First-principles data

1. Sr4ZnCdP2As2 (space group Pm): r2SCANh volume of the unit cell 289.3 Å³, number of formula units Z 1
2. RuFe2Pd (space group No. 123): DFT-PBEsol (remark: doubtful) volume of the unit cell (Z = 1) 51.75 Å³